First-principles data

Co5NiTe12 in C2/m was studied in r²SCAN+rVV10, where its energy above hull equals 25 meV/atom, its cohesive energy equals 3.51 eV/atom, its states at Fermi level equals 0.40 per eV per atom, its unenhanced Sommerfeld coefficient equals 16.9 mJ/(mol K²), its density equals 7.53 g/cm³ and its formation energy with spin-orbit coupling equals -0.177 eV/atom.
Pt3CaGe in P4mm was studied in r2SCAN, where its energy above hull equals 0.0 meV/atom, its cohesive energy equals 5.44 eV/atom, its states at Fermi level equals 0.23 per eV per atom, its unenhanced Sommerfeld coefficient equals 2.75 mJ/(mol K²), its density equals 12.53 g/cm³ and its formation energy with spin-orbit coupling equals -0.801 eV/atom.
Within PBEsol+DMFT, Ga2Mn2Si in P-3m1 is found to have an electronic heat capacity coefficient γ of 81.85 mJ/(mol K²).
IrNiSrSi2 in I-4m2 was studied in r2SCAN, where its energy above hull equals 42 meV/atom, its cohesive energy equals 5.31 eV/atom, its states at Fermi level equals 0.48 per eV per atom, its unenhanced Sommerfeld coefficient equals 5.65 mJ/(mol K²), its density equals 7.56 g/cm³ and its formation energy with spin-orbit coupling equals -0.724 eV/atom.
Al2AuSc2 in P4/mbm was studied in r2SCAN, where its energy above hull equals 57 meV/atom, its cohesive energy equals 4.36 eV/atom, its states at Fermi level equals 0.64 per eV per atom, its unenhanced Sommerfeld coefficient equals 7.55 mJ/(mol K²), its density equals 5.91 g/cm³ and its formation energy with spin-orbit coupling equals -0.649 eV/atom.
Sn3Gd5O in P63/mcm was studied in r2SCAN, where its energy above hull equals 47 meV/atom, its cohesive energy equals 4.99 eV/atom, its states at Fermi level equals 0.32 per eV per atom, its unenhanced Sommerfeld coefficient equals 6.84 mJ/(mol K²), its density equals 8.52 g/cm³ and its formation energy with spin-orbit coupling equals -1.357 eV/atom.
AlCo2FeC in P4/mmm (-2% isotropic strain within the (100) plane) was studied in PBEsol+DMFT, where its electronic heat capacity coefficient γ equals 20.940 mJ/(mol K²).
Within r2SCAN, L10 GaFeNi2 is found to have an energy above hull of 24 meV/atom, a cohesive energy of 4.44 eV/atom, a states at Fermi level of 1.09 per eV per atom, an unenhanced Sommerfeld coefficient of 10.24 mJ/(mol K²) and a density of 8.65 g/cm³.